Calculated properties

Within r2SCAN meta-GGA, TaNb2Au2 in I4/mmm (remark: metallic, and in good metals electrons carry most of the heat) is found to have a Pugh's ductility index (B/G) of 2.93, a longitudinal sound velocity of 4.44 km/s, a transverse elastic wave velocity v_t of 2.15 km/s, an average elastic wave velocity v_m of 2.42 km/s, a Debye characteristic temperature of 276 K and a minimum phonon thermal conductivity of 0.72 W m-1 K-1. Within rev-vdW-DF2, HfTiS4 in P-3m1 (2 + 2 superlattice) is found to have a calculated bandgap of 0.0 eV. Within HSEsol, Mg2Cd2CoCu3 in P4/mmm (periodic 2/2 multilayer) is found to have an average DOS within approximately ±0.4 eV of the Fermi level of 0.264 states/eV per atom and an electron spin polarization in an energy window around E_F of -9.15 %. betaII-Li2ZnSiO4 (T/K = 600) was studied in r2SCAN meta-GGA, where its lattice thermal conductivity κ_L of an individual 100 nm crystallite along the a axis equals 5.9 W m-1 K-1, its grain-interior phonon thermal conductivity parallel to b at 100 nm grain size equals 3.1 W m-1 K-1 and its lattice thermal conductivity along the c axis within a single 100 nm grain equals 4.7 W m-1 K-1.